Calculated properties

orthorhombic BaTiO3(100) covered by cubic MgSe(100)
functional: r²SCAN+rVV10
work of separation (WoS): 1.02 J/m^2
shortest interatomic distance across the interface: 2.66 Å
interface dipole potential step ΔV: -0.38 eV

rhombohedral CaCN2(01-12) covered by tetragonal MoSi2(101)
functional: r²SCAN+rVV10
remark: this method failed a lab check: work of separation
work of separation (WoS): 0.787 J/m^2

rhombohedral Al2O3(0001) covered by cubic NaBr(110)
functional: r²SCAN+rVV10
work of separation (WoS): 1.02 J/m^2
shortest interatomic distance across the interface: 2.30 Å
interface dipole potential step ΔV: 0.326 eV

P41212 TeO2(100) on I4/mmm BaO2(110)
functional: r²SCAN+rVV10
work of separation (WoS): 0.549 J/m^2
shortest interatomic distance across the interface: 2.19 Å
interface dipole potential step ΔV: 0.805 eV

P42/mnm MgF2(101) on I41/amd NbBO4(110)
functional: r²SCAN+rVV10
work of separation (WoS): 1.47 J/m^2
shortest interatomic distance across the interface: 1.95 Å

scheelite-type SrZnF4(101) covered by hexagonal Ti2AlC(0001)
functional: r²SCAN+rVV10
remark: this method failed a lab check: work of separation
work of separation (WoS): 2.61 J/m^2

α-Pt2Si(100) covered by tetragonal Ta2B(001)
functional: r²SCAN+rVV10
work of separation (WoS): 4.62 J/m^2
shortest interatomic distance across the interface: 2.60 Å
ΔΦ (Ta2B relative to Pt2Si): -0.44 eV

cubic TiNiSn(110) covered by orthorhombic GeS(001)
functional: r²SCAN+rVV10
work of separation (WoS): 1.62 J/m^2
shortest interatomic distance across the interface: 2.17 Å
interface dipole potential step ΔV: 0.141 eV